Computed values

[r2SCAN+U] Sr2FeSbO6 (space group P-1, No. 2): volume = 12.5 Å³/atom
[r2SCAN+rVV10] ZnIn2Po4 (space group I-4, No. 82): volume = 36.0 Å³/atom
[DFT-PBEsol] NaSrHfNbO6 (space group F-43m, No. 216): volume = 13.0 Å³/atom
[PET-MAD-S 1.6 (machine-learned potential)] NaIF (space group I4/mmm): volume = 23.8 Å³/atom
[AM05] YCoFeGe2 (space group I-4m2, No. 119): volume = 15.4 Å³/atom
[DFT (r2SCAN)] La2Mg2Sb2N (space group I4/mmm, No. 139): volume = 24.2 Å³/atom
[DFT (r2SCAN)] Na3LiMo6Se8 (space group P-1): volume = 20.2 Å³/atom
[DFT (r2SCAN)] FePtNi2 (space group P4/mmm, No. 123): volume = 12.3 Å³/atom
[MACE-MPA-0 (machine-learned potential)] RhPd4Zn5 (space group P4/mmm, No. 123), +3% uniaxial strain along [001]: volume = 14.3 Å³/atom
[DFT (r2SCAN)] Y3Si2 (space group P4/mbm, No. 127): volume = 23.9 Å³/atom
[DFT (r2SCAN)] Nb3Fe3Ni3InGa2 (space group Imm2): volume = 13.7 Å³/atom
[DFT (r2SCAN)] LiNbIrIn (space group F-43m): volume = 15.9 Å³/atom